r²SCAN+rVV10 gives orthorhombic SnZnBaS4 [Ama2] a maximum thickness-extensional electromechanical coupling k_t² of 0.4 %, a maximum longitudinal piezoelectric strain coefficient of 3.1 pC/N, a highest longitudinal piezoelectric stress constant of 0.17 C/m², a maximum effective transverse piezoelectric coefficient e31,f of 0.17 C/m², a g_33,max of 37.8 mV m/N and a (e31,f²/ε)_max of 0.4 GPa.
r2SCAN meta-GGA predicts that Hg2BeTe3 [Imm2] has a maximum thickness-extensional electromechanical coupling k_t² of 0.1 %, a maximum longitudinal piezoelectric strain coefficient of 3.0 pC/N, a highest longitudinal piezoelectric stress constant of 0.14 C/m², a maximum effective transverse piezoelectric coefficient e31,f of 0.20 C/m², a g_33,max of 19.5 mV m/N and a (e31,f²/ε)_max of 0.3 GPa.